First-principles data

Task: estimate the band alignment in G0W0 (on r2SCAN's bands) result for the (110) surface plane of lithium zinc gallium selenide LiZn2GaSe4 (space group #121) (atoms: as cut).
Answer: surface ionisation energy by G0W0 6.59 eV and surface electron affinity by G0W0 3.34 eV

Q: What does band alignment in G0W0 (on r2SCAN's bands) give for the (31-1) surface plane of rubidium indium oxide RbInO (space group #12) (remark: about 0.3 eV more on a face of like energy)?
A: The surface ionisation energy by G0W0 is 3.65 eV and the surface electron affinity by G0W0 is 1.78 eV.